DFT results

formula	space group	functional	result
SrPdAs	P63/mmc	rSCAN	conventional cell volume (6 atoms) 142.7 Å³
La3B2N3	P2/m	r2SCAN	volume of the unit cell (8 atoms) 126.4 Å³
orthorhombic barium iodide	-	MS2	unit-cell volume (12 atoms) 513.0 Å³
scheelite-type KOsO4	-	r2SCAN	conventional cell volume (24 atoms) 407.5 Å³